Simulation summary

Formula	Space group	System	Method	Remark	Result	lab value
Rb2AuVSe4	Fddd	-	r²SCAN+rVV10	-	average net Bader charge per Rb atom 0.82 e; average net Bader charge per Au atom -0.08 e; average net Bader charge per V atom 1.41 e; average net Bader charge per Se atom -0.74 e	-
Ti2Co3NiAl6	I4mm	at 3 GPa	r²SCAN	-	lattice parameter a 3.953 angstrom; length of lattice vector c 19.46 angstrom; mass per unit volume 5.384 g/cm³; mean nearest-neighbour distance 2.497 angstrom; minimum first-shell coordination distance d_min of Co 2.430 angstrom; longest Co–neighbour distance in the first coordination sphere 2.452 angstrom	-
Cs2AgRhBr6	Fm-3m	-	r²SCAN+rVV10	-	bromine 4p occupation number per atom 5.5; normalized first moment of the occupied Br 4p projected density of states about the VBM -1.95 eV	-
Mg2Pt3Al	Cmmm	Cu substituting for Mg (site 3 of 3), 1 in 12	BEEF-vdW	-	electronic DOS in a window of about ±0.4 eV centered on the Fermi energy 0.257 states/eV per atom	-
CsCdCrCl6	P312	-	r²SCAN+U+rVV10 shifted to the HSE06 gap	-	RI (long-wavelength limit) 1.72; high-frequency dielectric constant 2.94; index of refraction at 589 nm 1.75; long-wavelength Δn 0.015; double refraction for 589 nm light 0.018; Abbe value 29	-
Mg13Ag2	P-1	-	r²SCAN	-	elastic constant C11 68.4 GPa; elastic constant C12 33.8 GPa; elastic constant C13 30.5 GPa; elastic constant C22 85.3 GPa; elastic constant C23 15.6 GPa; elastic constant C33 81.3 GPa	-
LaCuW2O8	P-1	free carriers (electrons)	r²SCAN + spin-orbit coupling	-	maximum power factor per unit relaxation time (PF/τ) at 300 K 10 ×10¹⁰ W/(m K² s); maximum power factor per unit relaxation time (PF/τ) at 600 K 19 ×10¹⁰ W/(m K² s); maximum power factor per unit relaxation time (PF/τ) at 900 K 22 ×10¹⁰ W/(m K² s)	-
YbRe3O12	P63/m	-	r²SCAN	-	Yb-site μ_spin magnitude (incl. SOC) 0.88 Bohr magnetons; net spin moment with SOC 0.91 μB per formula unit	-
BaCaGeS4	P21/m	free carriers (electrons)	r²SCAN + spin-orbit coupling	-	thermoelectric power at 600 K and a carrier density of 1e+18 cm⁻³ -650 uV/K; thermoelectric power at 600 K and a carrier density of 1e+19 cm⁻³ -453 uV/K; thermoelectric power at 600 K and a carrier density of 1e+20 cm⁻³ -266 uV/K; thermoelectric power at 600 K and a carrier density of 1e+21 cm⁻³ -110 uV/K	-
PdGaF5	Immm	-	r²SCAN	-	calculated band gap 1.58 eV	-
GeMoO2	P2/c	-	r²SCAN+U	-	net magnetic moment μ 0.00 μB/atom	-
ZrRhCuGa	F-43m	-	r²SCAN	-	N(EF) 0.64 per eV per atom	-
AmOCl (americium oxychloride)	P4/nmm	-	r²SCAN	-	Am 6d partial density of states at the Fermi level per eV per Am atom 0.048; Am 5f partial density of states at the Fermi level per eV per Am atom 0.82; O 2p partial density of states at the Fermi level per eV per O atom 0.10; Cl 3p partial density of states at the Fermi level per eV per Cl atom 0.016	-
Mg3Ag2Ga9	C2/m	-	r²SCAN	doubtful	electronic DOS in a window of about ±0.4 eV centered on the Fermi energy 0.251 states/eV per atom	-
CuAu-ordered In0.5Ga0.5Sb	P-4m2	-	PBE0-1/3	-	calculated band gap 1.33 eV	In0.5Ga0.5Sb (alloy, F-43m): band gap 0.34 eV
Ra2ZnSeO6	Fm-3m	-	GGA-PBEsol	-	volume per atom 13.3 Å^3/atom	-
ordered W0.5Mo0.5	Fd-3m	(110) facet	RPBE	-	E_ads(H) from RPBE -0.63 eV; E_ads(N) from RPBE -1.56 eV; difference in energy of adsorption (H minus N) at the GGA-RPBE level 0.92 eV	-
SrHgCdF6	P-31c	-	r²SCAN	-	electric field gradient (EFG) Vzz at strontium nuclei 1.43 ×10²¹ V/m²; EFG asymmetry parameter η at the Sr site 0.00; modulus of the strontium nuclear quadrupole coupling e²Qq/h 10.5 MHz; position of the highest-frequency peak in the strontium NQR spectrum 1.75 MHz; electric field gradient (EFG) Vzz at cadmium nuclei 4.33 ×10²¹ V/m²; EFG asymmetry parameter η at the Cd site 0.00	-
La3AgSi2	Pnma	-	r²SCAN	-	electric field gradient (EFG) Vzz at silver nuclei 17.4 ×10²¹ V/m²; EFG asymmetry parameter η at the Ag site 0.11	-
monoclinic zirconium dioxide	-	yttrium–yttrium complex (Y_Zr–Y_Zr)	HSE	-	(0/2-) thermodynamic transition level above the valence band edge 1.14 eV; (0/2-) thermodynamic transition level below the conduction band edge 4.07 eV	-
AgCdFeF6	P42nm	-	r²SCAN+U shifted to the HSE06 gap	-	RI (long-wavelength limit) 1.61; high-frequency dielectric constant 2.58; index of refraction at 589 nm 1.64; long-wavelength Δn 0.009; double refraction for 589 nm light 0.005; Abbe value 18	-
YPt2 on BAs(001)	-	-	r²SCAN with HSE06 band edges	this method failed its lab check	φBn 1.13 eV; φBp 0.63 eV	-
NiPdP	P4/nmm	-	r²SCAN	elastically unstable	elastic constant C11 182 GPa; elastic constant C12 151 GPa; elastic constant C13 161 GPa; elastic constant C33 294 GPa; elastic constant C44 12.3 GPa; elastic constant C66 -29.9 GPa	-
Pd3InSn2	Cmcm	-	HSE	-	calculated band gap 0.00 eV	-
FrVTe2	C2/c	(001) surface, 11.3 Å film	GGA-PBEsol	-	surface ionization potential (IP) 3.91 eV	-
MnFe4	C2/m	+3.6% biaxial strain in the (001) plane, other dimensions held	r²SCAN	-	net magnetic moment μ 2.78 μB/atom	-
Ir2CuZn8	Immm	-	r²SCAN	-	N(EF) 0.33 per eV per atom	-
α-aluminum oxide	-	fluorine on the oxygen site	HSE	-	(+/-) thermodynamic transition level above the valence band edge 7.52 eV; (+/-) thermodynamic transition level below the conduction band edge 0.59 eV	-
Mn2Cm3Sb3O14	R-3m	-	r²SCAN+U	-	width of the fully spin-polarized energy window below the VBM 0.59 eV; width of the fully spin-polarized energy window above the CBM 0.14 eV	-
TiMnSi2	Pbam	(010) facet, terminated by 2 Mn over 2 Ti and, on the other side, terminated by 2 Ti over 2 Si	r²SCAN	-	mean E_surf 2.06 J m⁻²; mean tensile surface stress averaged over in-plane directions 1.2 N/m	-
BaCePt2As2	P-3m1	-	r²SCAN	-	real part of the dielectric function at 633 nm 3.3; imaginary relative permittivity (2nk) at 633 nm 11	-
Ru2O5	C2/m	calculated at 300 K	r²SCAN	-	median mean free path of heat-carrying phonons 100 nm; thermal-conductivity-weighted median phonon group velocity 3.1 km s⁻¹; median heat-carrier lifetime 25 ps	-